DFT results

Crystal & Space group & Theory & Largest spin moment within a sphere [μB] \\
\hline
HfMnB4 & P6/mmm & r2SCAN & 2.88 \\